Simulation summary

With PET-OMat, harmonic, at constant volume, on a structure that the potential relaxed and DFT didn't, we obtain for CuSc2O6Te (space group P2_1/c, monoclinic) a harmonic heat capacity at 298 K by a learned potential of 199 J/(mol K). With r²SCAN, we obtain for Au2SbTe (space group R3m, rhombohedral) an energy above the ground-state hull of 76 meV atom⁻¹, an atomisation energy per atom of 2.94 eV/atom, a total DOS at the Fermi energy of 0.37 per eV per atom, a γ_band of 3.52 mJ/(mol K²), a density of 11.16 g/cc and a formation energy with SOC of -0.030 eV/atom. With r²SCAN, we obtain for Zr4AuAs (space group P4/mcc) an energy above the ground-state hull of 61 meV atom⁻¹, an atomisation energy per atom of 5.54 eV/atom, a total DOS at the Fermi energy of 0.69 per eV per atom, a γ_band of 9.78 mJ/(mol K²), a density of 8.60 g/cc and a formation energy with SOC of -0.715 eV/atom. With PBEsol+DMFT, we obtain for Ag5Ti2 (space group I4/mmm, tetragonal) a coefficient of the T-linear term in the electronic heat capacity of 6.629 mJ/(mol K²). Calculations on CrRu5Si4 (space group P4/mmm) with PBEsol+DMFT (remark: not the ground state) yield a coefficient of the T-linear term in the electronic heat capacity of 29.81 mJ/(mol K²). With r²SCAN, we obtain for genthelvite (Be3Zn4Si3O12S) a lattice vibrational entropy at 50 K of 16 J/(mol K), a lattice vibrational entropy at 100 K of 76 J/(mol K), a lattice vibrational entropy at 200 K of 214 J/(mol K), a lattice vibrational entropy at 298 K of 343 J/(mol K), a lattice vibrational entropy at 600 K of 651 J/(mol K) and a lattice vibrational entropy at 1000 K of 918 J/(mol K). Calculations on the (100) surface of SrNiGeN (space group P4/nmm) (7.5 Å film) with PBEsol+DMFT yield a coefficient of the T-linear term in the electronic heat capacity of 3.516 mJ/(mol K²). With r²SCAN, we obtain for LaPdSi2 (space group Cmcm) an energy above the ground-state hull of 17 meV atom⁻¹, an atomisation energy per atom of 5.24 eV/atom, a total DOS at the Fermi energy of 0.37 per eV per atom, a γ_band of 3.52 mJ/(mol K²) and a density of 6.35 g/cc.